r2SCAN gives Mg$_{6}$CdZnO$_{8}$ (P4/mmm) a unit cell volume of 160.0 Å³ and a number of formula units Z of 1.
PBEsol predicts that Ni$_{7}$Pt$_{2}$ (P$\bar{3}$1m) has a unit cell volume (Z = 1) of 104.7 Å³ and a volume per atom of 11.63 Å³.
PBEsol gives Ti$_{2}$VPt (Ama2) a unit cell volume of 235.5 Å³ and a number of formula units Z of 4.
LDA predicts that PtIn2 (Fm-3m) has a cell volume V of 247.8 Å³ and a number of formula units Z of 4.
PET-OMAD-S (machine-learned potential) predicts that VTaC$_{2}$ (P$\bar{6}$) has a cell volume (12 atoms) of 127.1 Å³.
PET-OMat-S (machine-learned potential) gives ZrIr4Hg (F-43m) a volume of the conventional unit cell (24 atoms) of 411.6 Å³.
MACE-MPA-0+D3(BJ) (machine-learned potential) predicts that HfSi$_{3}$O$_{8}$ (C2/m) has a cell volume V of 213.3 Å³ and a number of atoms in the cell of 24.
r2SCAN predicts that Ta$_{4}$CoSi (Cmme) has a conventional cell volume of 377.3 Å³, a number of atoms in the cell of 24 and a volume per atom of 15.72 Å³.
r2SCAN+rVV10+SOC gives Pb$_{7}$SnS$_{8}$ (Fm$\bar{3}$m) a unit-cell volume of 1650 Å³, a number of atoms in the cell of 64 and a volume per atom of 25.79 Å³.
PBE+D3(BJ) predicts that In$_{2}$Te$_{5}$ (I4/m) has a volume of the conventional unit cell of 476.3 Å³, a number of formula units Z of 2 and a volume per atom of 34.02 Å³.
PET-OMat-S (machine-learned potential) predicts that Mg$_{3}$Se$_{2}$Te (P$\bar{3}$m1) has a unit cell volume of 136.7 Å³ and a number of formula units Z of 1.
r2SCAN predicts that Rb3Na2Lu5O10 (R-3m) has a unit cell volume (hexagonal axes) of 896.4 Å³, a number of formula units Z of 3 and a volume per atom of 14.94 Å³.
PBEsol predicts that Au8Ba2Bi3Sb (Pm) has a unit cell volume of 341.8 Å³ and a number of formula units Z of 1.
CHGNet 0.3.0 (machine-learned potential) predicts that CsCl-type FeAl has a unit-cell volume of 23.65 Å³ and a number of formula units Z of 1.
r2SCAN predicts that SrRh2Ga5 (Immm) has a unit-cell volume of 295.8 Å³, a number of atoms in the cell of 16 and a volume per atom of 18.49 Å³.
HSE06 predicts that Li4Ti5O12 (C2/c) has a unit cell volume of 866.9 Å³ and a number of atoms in the cell of 84.
PET-OMAD-S (machine-learned potential) gives NiAg$_{8}$In$_{5}$ (Amm2) a unit-cell volume of 502.4 Å³ and a number of atoms in the cell of 28.
PBEsol predicts that Ba$_{3}$In$_{2}$O$_{6}$ (I4/mmm) has a volume of the conventional unit cell (Z = 2) of 375.7 Å³.
r2SCAN0 gives InGa$_{2}$Al$_{3}$As$_{4}$Sb$_{2}$ (Cm) a unit-cell volume of 608.7 Å³ and a number of formula units Z of 2.
r2SCAN predicts that RhCu$_{4}$Al$_{5}$ (C2/m) has a unit cell volume (Z = 2) of 278.1 Å³ and a volume per atom of 13.91 Å³.
r2SCAN+rVV10 predicts that LaAcCl$_{6}$ (P$\bar{6}$) has a unit cell volume of 219.7 Å³ and a number of atoms in the cell of 8.
r2SCAN predicts that SnAg$_{4}$In$_{3}$ (P$\bar{6}$m2) has a volume of the conventional unit cell (Z = 1) of 171.9 Å³ and a volume per atom of 21.49 Å³.
r2SCAN predicts that HfTi$_{3}$P$_{2}$ (I4mm) has a volume of the unit cell of 184.7 Å³ and a number of formula units Z of 2.
r2SCAN gives AgIn$_{7}$Nb$_{8}$F$_{48}$ (R$\bar{3}$) a cell volume (hexagonal axes, Z = 3) of 3602 Å³.